Calculated properties

At the DFT-PBEsol level, BaB$_{2}$C$_{5}$ (C2) shows a calculated bandgap energy of 0.09 eV. At the rev-vdW-DF2 level, thallium(III) oxychloride (TlOCl) (R$\bar{3}$m) shows a sliding energy barrier of 1.03 meV Å⁻² and a sliding energy barrier (higher value if there are two interlayer gaps) of 1.03 meV Å⁻².